Calculated properties

RaLa2ZnS5 (I4/mcm) / r2SCAN+rVV10 shifted to the HSE06 gap / static index of refraction (electronic only) 2.48 / high-frequency dielectric constant 6.15 / n(589 nm) 2.62 / long-wavelength Δn 0.031 / birefringence (λ = 589 nm) 0.046 / photon energy hν at the 1 per micron onset of direct absorption 3.19 eV
Sn3GeO8 (P-4m2, #115), at a pressure of 2.5 GPa / HSE06+BSE / BSE refractive index at 589 nm 1.956
YbFe2Al10 (Cmcm) / r2SCAN / volume per atom 15.3 Å3/atom
Fr2SiB4O9 (C2, #5) / HSE06 / calculated minimum direct band gap 6.05 eV / calculated Eg^SOC 6.02 eV / calculated minimum direct band gap with spin-orbit coupling 6.05 eV
AlLa3O6 (Cmc2_1, #36), (130) face, O termination above La / r2SCAN / surface energy 1.16 J/m2
Rh3Cu3S8 (R-3m, #166) / r2SCAN / average partial charge on copper by Bader partitioning 0.67 e / average partial charge on rhodium by Bader partitioning 0.65 e / average partial charge on sulfur by Bader partitioning -0.49 e
Pt9Ca2Sr (C2/m, #12), substitutional magnesium on the calcium site (Mg_Ca), 1 of 6 replaced / HSEsol / density of states within about 0.4 eV of the Fermi energy 0.433 states/eV per atom
CdMn5Br12 (C2/m) / r2SCAN+U+rVV10 / E_above_hull 1 meV atom⁻¹ / density 4.56 g/cm3